Compound & Symmetry & Theory & Wavenumber of the lowest-lying optical phonon at the Brillouin zone centre (negative if imaginary) [1/cm] \\
\hline
SrHfPd2 & P4/mmm & LDA & 66.91 \\